Computed values

r2SCAN predicts that HfBe13 [Fm-3c] has a mean atomic volume of 8.8 Å^3/atom.
r²SCAN's bands fitted to HSE06's (with spin-orbit coupling) predicts that HgZnSn2P4 [I-42m] (temperature: 600, bands: hse06, carriers: holes, doping: 19) has an E_CBM − E_VBM of the bands used (HSE06+SOC) of 0.80 eV.
r²SCAN+rVV10 gives CaMgC2O6(10-14) on a KAlF4(001) substrate a work of separation (WoS) of 0.243 J/m2, a minimum atom–atom distance between film and substrate of 2.62 Å and an interface dipole barrier of 0.536 eV.
r2SCAN predicts that SrSnB12 [Fm-3m] has an E_g (r2SCAN, no SOC) of 0.53 eV.
r²SCAN+rVV10 with HSE06 band edges gives N on the S site in HfS2 [R-3m] (site 6c at 0 0 0.21, in the growth that favours it most) (remark: further charges may be stable) an energy of defect formation with the Fermi level at the gap centre of 1.16 eV.
r²SCAN shifted to the HSE06 gap gives TlBa2YF8 [I-4m2] a RI (long-wavelength limit) of 1.60, a clamped-ion dielectric permittivity ε(∞) of 2.57, an optical constant n at 589 nm of 1.62, a birefringence Δn at long wavelengths of 0.002, a birefringence (λ = 589 nm) of 0.004 and an Abbe value of 52.
r²SCAN+rVV10 predicts that Fm-3m La(100) on R-3c Al2O3(11-23) (remark: this method failed a lab check: work of separation) has a work of separation (WoS) of 2.14 J/m2.
r²SCAN+rVV10 and r²SCAN gives CdZn2Te3 [Cc] a Raman shift of the strongest line of 120 cm⁻¹, a % of total integrated Raman intensity in the dominant peak of 30, an absolute Raman scattering efficiency of the strongest line of 130 ×10⁻⁹ per cm per sr, a spectrally integrated Raman efficiency (all bands) of 440 ×10⁻⁹ per cm per sr and a mean ε_∞ of 7.76.
HSE06 predicts that Sc3In2Te6 [C2/m] has an average DOS within approximately ±0.4 eV of the Fermi level of 0.225 states/eV per atom.
r²SCAN+rVV10 predicts that Cs3OCl [Pnma] has a F_vib including zero-point energy at 50 K of 16 meV atom⁻¹, a F_vib including zero-point energy at 100 K of 7 meV atom⁻¹, a F_vib including zero-point energy at 200 K of -26 meV atom⁻¹, a F_vib including zero-point energy at 298 K of -71 meV atom⁻¹, a F_vib including zero-point energy at 600 K of -254 meV atom⁻¹ and a F_vib including zero-point energy at 1000 K of -556 meV atom⁻¹.
HSE06 predicts that Na2MgGeBr6 [R3] has a calculated band gap of 3.94 eV.
r²SCAN+rVV10 gives CaSb4O4(SO4)2(OH)2·2H2O [C2/c] a principal EFG component V_zz at the Ca site of -0.79 ×10²¹ V/m², a η_Q(Ca) of 0.68, a magnitude of C_Q(Ca) of 0.781 MHz, a frequency of the uppermost Ca NQR line of 0.159 MHz, a principal EFG component V_zz at the S site of 0.65 ×10²¹ V/m² and a η_Q(S) of 0.32.